Simulation summary

Crystal, Space group, Functional, r2SCAN+SOC band gap [eV]
CuScTe2, R3m, r2SCAN + spin-orbit coupling, 0.00
AsN2H6, P-1, r2SCAN + spin-orbit coupling, 0.35